DFT results

formula; symmetry; functional; remark; result
rhombohedral MgTiO3; R32, No. 155; PET-OMAD-S (machine-learned potential); -; unit cell volume (hexagonal axes, 30 atoms) 320.4 Å³
Co4Pd3; Immm; DFT-PBEsol; -; conventional cell volume (Z = 2) 173.4 Å³
orthorhombic HfTaTi2N4; Cmmm, No. 65; DFT-r2SCAN; -; cell volume V (Z = 2) 165.9 Å³
tetragonal ZrPt12In3; P4/mmm, No. 123; DFT-r2SCAN; -; "unit cell volume 259.0 Å³; number of formula units Z 1"
hexagonal Zr4C2TeSe; P-6m2, No. 187; N12; -; "unit cell volume 131.9 Å³; number of atoms in the cell 8"
trigonal TaV2S5Se; P3m1, No. 156; HSE06+D3(BJ); doubtful; unit-cell volume (Z = 1) 155.9 Å³
orthorhombic Lu2MgO4; Pbam, No. 55; DFT-HSE06; -; "unit-cell volume 164.4 Å³; number of formula units Z 2"
monoclinic PbBr2; P21/m, No. 11; DFT-r2SCAN; -; "unit cell volume 204.8 Å³; number of formula units Z 2"
monoclinic CoIn; C2/m, No. 12; DFT-r2SCAN; -; "conventional cell volume 273.5 Å³; number of formula units Z 8"
rhombohedral SnBiInTe4; R3m, No. 160; rev-vdW-DF2; -; "volume of the unit cell (hexagonal axes) 687.7 Å³; number of atoms in the cell 21"
tetragonal CoF2; P42/mnm, No. 136; DFT-PBEsol; -; "unit cell volume 67.94 Å³; number of atoms in the cell 6"
triclinic TaAsO5; P-1, No. 2; DFT-r2SCAN; -; unit cell volume (14 atoms) 147.3 Å³
orthorhombic WPdCu; Cmcm, No. 63; DFT-PBEsol; -; "unit cell volume (Z = 4) 164.9 Å³; volume per atom 13.74 Å³"
monoclinic In3AsS3; Cm, No. 8; MACE-MPA-0+D3(BJ) (machine-learned potential); -; "volume of the conventional unit cell 383.1 Å³; number of formula units Z 2"
Cs2NiGe2O6; C2221; PBE+U; -; volume of the unit cell (44 atoms) 802.1 Å³
orthorhombic AgZnMoO4(OH); Pnma, No. 62; r2SCAN+rVV10; -; "conventional cell volume 435.6 Å³; number of atoms in the cell 36"
monoclinic YLuF2Cl4; C2, No. 5; r2SCAN-L; -; "unit-cell volume 317.6 Å³; number of formula units Z 2; volume per atom 19.85 Å³"
rhombohedral MgVO3; R-3, No. 148; DFT-HSE06; -; volume of the unit cell (hexagonal axes, 30 atoms) 298.5 Å³
rhombohedral AgCu; R-3m, No. 166; DFT-PBEsol; -; "volume of the conventional unit cell (hexagonal axes) 85.16 Å³; number of atoms in the cell 6"
monoclinic La3SbBiAs; C2/c, No. 15; PET-OMat-S (machine-learned potential); -; "unit cell volume 812.4 Å³; number of formula units Z 4; volume per atom 33.85 Å³"
zinc-blende CdSe; F-43m, No. 216; MACE-MPA-0+D3(BJ) (machine-learned potential); -; "volume of the conventional unit cell 231.5 Å³; number of formula units Z 4"
trigonal Ga3Al3P2Sb4; P3m1, No. 156; PET-MAD-S 1.6 (machine-learned potential); -; "cell volume V 313.8 Å³; number of atoms in the cell 12"
rhombohedral Ga3AlBN5; R3m, No. 160; BEEF-vdW; -; unit cell volume (hexagonal axes, 30 atoms) 314.9 Å³
CuHg2AlS4; I-4; DFT-r2SCAN; -; "cell volume V (Z = 2) 349.5 Å³; volume per atom 21.84 Å³"
monoclinic CaMg2Sb2; C2/m, No. 12; PET-OMAD-S (machine-learned potential); -; "cell volume V 276.9 Å³; number of atoms in the cell 10"
51R-SiC; -; MEAM (force field); -; volume of the conventional unit cell (hexagonal axes, Z = 51) 1056 Å³
monoclinic Zr4NiPtGe2Si2; Cm, No. 8; DFT-HSE06; -; "cell volume 336.7 Å³; number of atoms in the cell 20; volume per atom 16.83 Å³"
Gd3Os2O10; P-1; DFT-r2SCAN; -; unit-cell volume (Z = 1) 183.0 Å³
monoclinic Si2SO3; C2, No. 5; DFT-HSE06; -; unit cell volume (Z = 2) 203.6 Å³
HgZnO2; P3m1; MACE-MPA-0 (machine-learned potential); -; "unit cell volume (4 atoms) 60.55 Å³; volume per atom 15.14 Å³"
orthorhombic PdIn; Pnma, No. 62; PET-OMat-S (machine-learned potential); -; cell volume (8 atoms) 150.2 Å³
monoclinic Sr2(CO3)(SO3); Pm, No. 6; DFT-r2SCAN; -; "volume of the conventional unit cell 136.8 Å³; number of formula units Z 1"